Computed values

Ag1 Cr1 P2 Se6 in No. 43 by GGA-PBE -> crystal density 4.85 g cm⁻³, energy above the lowest-energy combination of other phases 57 meV atom⁻¹, cohesive energy (E<sub>coh</sub>) 3.13 eV atom⁻¹